{"compound": "PdNb2S6", "space_group": "No. 12", "system": "freestanding sheet, 1 monolayer", "method": "optB88-vdW", "cleavage energy [J/m2]": 0.46}
{"compound": "Sn2SSe3", "space_group": "R-3m", "system": "sheet, 2 layers", "method": "r²SCAN+D3(BJ)", "cleavage energy [J/m2]": 0.28}
{"compound": "Na2TcI6", "space_group": "R-3", "system": "sheet, 2 layers", "method": "r²SCAN+rVV10", "cleavage energy [J/m2]": 0.23}
{"compound": "FeWO4Cl", "space_group": "No. 129", "system": "freestanding sheet, 1 monolayer", "method": "r²SCAN+rVV10", "remark": "not the ground state", "cleavage energy [J/m2]": 0.52}
{"compound": "USeO5", "space_group": "P21/m", "system": "sheet, 1 layer", "method": "r²SCAN+D3(BJ)", "cleavage energy [J/m2]": 0.40}
{"compound": "W2Mo3S10", "space_group": "No. 8", "system": "freestanding sheet, layer count 2", "method": "r²SCAN+rVV10", "cleavage energy [J/m2]": 0.38}
{"compound": "triclinic NbS3", "system": "freestanding sheet, layer count 2", "method": "rev-vdW-DF2", "cleavage energy [J/m2]": 0.33}
{"compound": "HfTi2Te6", "space_group": "No. 162", "system": "freestanding sheet, layer count 2", "method": "rVV10", "cleavage energy [J/m2]": 0.48}
{"compound": "Cu2VS4", "space_group": "No. 111", "system": "freestanding sheet, layer count 2", "method": "rVV10", "cleavage energy [J/m2]": 0.39}
{"compound": "CoCl3", "space_group": "R-3", "system": "sheet, 2 layers", "method": "r²SCAN+rVV10", "cleavage energy [J/m2]": 0.25}
{"compound": "TaSnPt2Se8", "space_group": "Pm", "system": "sheet, 2 layers", "method": "optPBE-vdW", "cleavage energy [J/m2]": 0.33}
{"compound": "PbGeI4", "space_group": "No. 12", "system": "freestanding sheet, layer count 4", "method": "r²SCAN+rVV10", "cleavage energy [J/m2]": 0.21}
{"compound": "ZnBi2F12", "space_group": "No. 2", "system": "freestanding sheet, 1 monolayer", "method": "r²SCAN+D3(BJ)", "cleavage energy [J/m2]": 0.28}
{"compound": "Na2PtI6", "space_group": "R-3", "system": "sheet, 1 layer", "method": "PET-OMat-S+D3(BJ) (machine-learned potential)", "cleavage energy [J/m2]": 0.28}
{"compound": "AgSb2Te4", "space_group": "No. 166", "system": "freestanding sheet, 1 monolayer", "method": "optB88-vdW", "cleavage energy [J/m2]": 0.43}
{"compound": "ScInS3", "space_group": "No. 36", "system": "freestanding sheet, layer count 2", "method": "LDA", "cleavage energy [J/m2]": 0.20}
{"compound": "Te2SeO7", "space_group": "Pmn21", "system": "sheet, 2 layers", "method": "SevenNet-l3i5+D3(BJ) (machine-learned potential)", "cleavage energy [J/m2]": 0.72}
{"compound": "MnCoNiSe3", "space_group": "P21/m", "system": "sheet, 1 layer", "method": "rVV10", "remark": "doubtful", "cleavage energy [J/m2]": 0.49}
{"compound": "UO2Br", "space_group": "No. 63", "system": "freestanding sheet, 1 monolayer", "method": "rVV10", "cleavage energy [J/m2]": 0.28}
{"compound": "HfZrS2Te2", "space_group": "No. 12", "system": "freestanding sheet, 1 monolayer", "method": "r²SCAN+D3(BJ)", "cleavage energy [J/m2]": 0.31}
{"compound": "CuSO4", "space_group": "No. 11", "system": "freestanding sheet, layer count 3", "method": "r²SCAN+D4", "remark": "not the ground state", "cleavage energy [J/m2]": 0.28}
{"compound": "β-InSe", "system": "freestanding sheet, layer count 2", "method": "PET-OMAD-S+D3(BJ) (machine-learned potential)", "cleavage energy [J/m2]": 0.50}
{"compound": "Sn4PtS3Se7", "space_group": "Cm", "system": "sheet, 2 layers", "method": "r²SCAN+rVV10", "cleavage energy [J/m2]": 0.31}
{"compound": "BiSeBr", "space_group": "No. 186", "system": "freestanding sheet, layer count 2", "method": "PET-MAD-S 1.6+D3(BJ) (machine-learned potential)", "cleavage energy [J/m2]": 0.29}
{"compound": "Sn3S4Se2", "space_group": "No. 146", "system": "freestanding sheet, 1 monolayer", "method": "rVV10", "cleavage energy [J/m2]": 0.36}
{"compound": "Ta2Mo3S10", "space_group": "Cm", "system": "sheet, 1 layer", "method": "rVV10", "cleavage energy [J/m2]": 0.49}
{"compound": "AgGaP2S6", "space_group": "No. 5", "system": "freestanding sheet, 1 monolayer", "method": "HSE06+D3", "cleavage energy [J/m2]": 0.22}
{"compound": "RhSeI", "space_group": "No. 11", "system": "freestanding sheet, 1 monolayer", "method": "LDA", "cleavage energy [J/m2]": 0.16}
{"compound": "BiSF", "space_group": "No. 156", "system": "freestanding sheet, layer count 3", "method": "PET-MAD-S 1.6+D3(BJ) (machine-learned potential)", "cleavage energy [J/m2]": 0.52}
{"compound": "NbW3S8", "space_group": "No. 6", "system": "freestanding sheet, 1 monolayer", "method": "rVV10", "cleavage energy [J/m2]": 0.49}
{"compound": "TiNbSe", "space_group": "No. 129", "system": "freestanding sheet, layer count 2", "method": "r²SCAN+D3(BJ)", "cleavage energy [J/m2]": 0.74}
{"compound": "TiSe2", "space_group": "No. 194", "system": "freestanding sheet, 1 monolayer", "method": "r²SCAN+D3(BJ)", "cleavage energy [J/m2]": 0.12}